Interstitial P in zinc-blende GaP in F-43m was studied in r²SCAN with HSE06 band edges, where its N_unpaired (q = +3) equals 0.00, its N_unpaired (q = +2) equals 1, its N_unpaired (q = +1) equals 0.00, its N_unpaired (q = 0) equals 1 and its N_unpaired (q = -1) equals 0.00.
Within r²SCAN with HSE06 band edges, tin-site niobium (Nb_{Sn}) in Bi1 O6 Sb1 Sn1 in P312, no. 149 (remark: further charges may be stable) is found to have a N_unpaired (q = +1) of 0.00, a N_unpaired (q = 0) of 1 and a N_unpaired (q = -1) of 0.00.
Within r²SCAN with HSE06 band edges, zinc-site nickel (Ni_{Zn}) in Be1 P4 Si2 Zn1 in I-4, no. 82 is found to have a N_unpaired (q = +1) of 3, a N_unpaired (q = 0) of 2, a N_unpaired (q = -1) of 1 and a N_unpaired (q = -2) of 0.00.
Within r²SCAN with HSE06 band edges, zirconium-site titanium (Ti_{Zr}) in polar orthorhombic ZrO2 is found to have a N_unpaired (q = +2) of 0.00, a N_unpaired (q = 0) of 0.00, a N_unpaired (q = -1) of 1 and a N_unpaired (q = -2) of 2.
Within r²SCAN with HSE06 band edges, Cu on In's site in CuInSeS in Cc is found to have a N_unpaired (q = -1) of 1 and a N_unpaired (q = -2) of 0.00.
A vacancy on the strontium sublattice (V_{Sr}) in Ag1 La1 S1 Se2 Sr1 in Cmcm, no. 63 was studied in r²SCAN+rVV10 with HSE06 band edges, where its N_unpaired (q = -1) equals 1 and its N_unpaired (q = -2) equals 0.00.
Within r²SCAN with HSE06 band edges, interstitial Se in β-Ga2Se3 in Cc (remark: further charges may be stable) is found to have a N_unpaired (q = +2) of 0.00, a N_unpaired (q = +1) of 1, a N_unpaired (q = 0) of 0.00 and a N_unpaired (q = -2) of 0.00.
Tin-site iron (Fe_{Sn}) in Cu6 Se8 Sn1 W1 in F-43m, no. 216 was studied in r²SCAN with HSE06 band edges (remark: further charges may be stable), where its N_unpaired (q = 0) equals 4 and its N_unpaired (q = -1) equals 5.